When B2 cobalt aluminide is calculated with vdW-DF2, the volume of the unit cell (Z = 1) is 24.18 Å³. When cubic SrPbO$_{3}$ (strontium plumbate) in Pm$\bar{3}$m is calculated with SevenNet-0 (machine-learned potential), the unit cell volume (5 atoms) is 78.93 Å³. When cubic Xe (xenon) in Im$\bar{3}$m is calculated with LDA, the cell volume is 102.7 Å³ and the number of atoms in the cell is 2. We ran PET-OMat-S (machine-learned potential) on Hf2ReRh in P4/mmm and found that its cell volume V (4 atoms) is 69.92 Å³ and its volume per atom is 17.48 Å³. When rhombohedral ZrSn$_{2}$S$_{3}$Se$_{3}$ in R3 is calculated with r2SCAN+D3(BJ), the cell volume V (hexagonal axes, Z = 3) is 673.1 Å³ and the volume per atom is 24.93 Å³. When monoclinic InGa$_{3}$Al$_{2}$P$_{6}$ in Cm is calculated with PET-OMAD-S (machine-learned potential), the cell volume is 505.5 Å³ and the number of atoms in the cell is 24. We ran r2SCAN+rVV10 on orthorhombic Rb$_{2}$Zn$_{6}$O$_{7}$ in Pnnm and found that its conventional cell volume (30 atoms) is 397.2 Å³ and its volume per atom is 13.24 Å³. When orthorhombic ThRuAl$_{2}$ in Cmcm is calculated with r2SCAN, the unit-cell volume is 313.4 Å³ and the number of atoms in the cell is 16. When rhombohedral AgAuSc$_{2}$O$_{4}$ in R$\bar{3}$m is calculated with r2SCAN, the conventional cell volume (hexagonal axes) is 331.0 Å³ and the number of formula units Z is 3. When orthorhombic KBeBr$_{3}$ in Immm is calculated with r2SCAN+rVV10, the unit cell volume is 579.2 Å³ and the number of atoms in the cell is 20. We ran PBEsol on YbCo2 in Fd-3m (remark: doubtful) and found that its cell volume V is 343.6 Å³, its number of formula units Z is 8 and its volume per atom is 14.32 Å³. When rhombohedral CoGeS$_{4}$ in R$\bar{3}$m is calculated with r2SCAN+rVV10, the unit cell volume (hexagonal axes) is 311.8 Å³ and the number of atoms in the cell is 18.